DFT (r2SCAN) run on Ca3Pd4In2 (space group C2/m, #12) finished: average Bader charge of Ca = 1.39 e, average Bader charge of Pd = -1.05 e, average Bader charge of In = 0.02 e
r²SCAN+rVV10 shifted to the HSE06 gap run on RbPSe3 (space group P3121, #152) finished: calculated absorption onset energy minus bandgap = 0.47 eV, energy at which direct absorption first reaches 10 per micrometre = 2.94 eV, direct absorption coefficient at 589 nm = 0.25 per μm, theoretical maximum power conversion efficiency of a 0.5 μm thick solar cell from direct absorption = 14.2 %
r²SCAN+rVV10 run on TlDyS2 (space group R-3m, #166) finished: average Bader charge of Tl = 0.62 e, average Bader charge of Dy = 1.95 e, average Bader charge of S = -1.28 e
r²SCAN with HSE06 band edges run on Dion–Jacobson CsBa2Ta3O10, Ba on the Cs site (BaCs) (remark: further charges may be stable) finished: transition level ε(+1/0) measured from the VBM = 3.37 eV, transition level ε(+1/0) measured down from the CBM = 0.01 eV
r²SCAN+rVV10 run on ErAgTe2 (space group P-421m, #113) finished: B/G = 2.03, compressional wave velocity = 3.27 km/s, transverse elastic wave velocity vt = 1.78 km/s, average acoustic velocity = 1.99 km/s, Debye temperature = 194 K, minimum lattice thermal conductivity = 0.41 W/(m K)
DFT (r2SCAN) run on Ba3ZnSi3 (space group Imm2, #44) (remark: metallic, and in good metals electrons carry most of the heat) finished: B/G = 1.51, compressional wave velocity = 4.00 km/s, transverse elastic wave velocity vt = 2.37 km/s, average acoustic velocity = 2.62 km/s, Debye temperature = 252 K, minimum lattice thermal conductivity = 0.51 W/(m K)
DFT (r2SCAN) run on Ca2WN3 (space group P-1, #2), 600 K finished: phonon thermal conductivity (κph) = 1.8 W/(m K), isotopically pure lattice thermal conductivity = 1.8 W/(m K), lattice thermal conductivity at a grain size of 100 nm = 1.6 W/(m K), lattice thermal diffusivity = 0.70 mm²/s, heat capacity at constant volume (Cv) = 2.52 MJ/(m³ K), heat-capacity-weighted relative anharmonic linewidth (% of phonon frequency) = 7.2
r²SCAN+rVV10 run on melt-quenched amorphous Si0.46Ge0.29Al0.13B0.12O1.88 (remark: a learned potential made the glass) finished: minimum thermal conductivity at 300 K (Cahill-Pohl model) = 0.92 W/(m K), high-T Cahill-Watson-Pohl minimum thermal conductivity = 1.0 W/(m K), longitudinal acoustic (LA) sound velocity vLA = 4.90 km/s, vT = 2.94 km/s
DFT (r2SCAN) run on pyrite-type GeN2, at a pressure of 15 GPa finished: mean atomic volume = 8.1 Å³ per atom
DFT (r2SCAN) run on ZrTi2 (space group Cmcm, #63) finished: average Bader volume of Zr = 23.0 Å3, average Bader volume of Ti = 17.6 Å3
DFT (PBEsol) run on VHf3NbC5 (space group Imm2, #44) finished: frequency of the lowest Γ-point optical mode (negative values denote imaginary frequencies) = 81.58 1/cm
DFT (r2SCAN) run on ZrRu5Al4 (space group P4/mmm, #123) finished: ρλ along the worst axis = 15.5 ×10⁻¹⁶ Ω m²
DFT (r2SCAN) run on SrCaHf2O6 (space group Imm2, #44) finished: frequency of the lowest Γ-point optical mode (negative values denote imaginary frequencies) = 39.28 1/cm, ⟨ε∞⟩ = 4.078, isotropically averaged refractive index n(λ → ∞) = 2.019
DFT (r2SCAN) run on lithium hexafluorotitanate (Li2TiF6) (space group P42/mnm, #136), (110) surface, F termination above 2 F finished: outward relaxation of surface F atoms relative to the slab center = 0.00 angstrom
DFT (r2SCAN) run on ScNiB3 (space group Cmcm, #63) finished: Vzz at the Sc nucleus = -1.18 ×10²¹ V/m², EFG asymmetry parameter η at the Sc site = 0.16, Sc quadrupolar coupling magnitude = 6.28 MHz, position of the highest-frequency peak in the scandium NQR spectrum = 1.34 MHz, Vzz at the Ni nucleus = 2.80 ×10²¹ V/m², EFG asymmetry parameter η at the Ni site = 0.53
DFT (r2SCAN) run on ErZr2Sn (space group Cmcm, #63) (remark: 4f moments left out) finished: magnetic moment = 0.00 μB/atom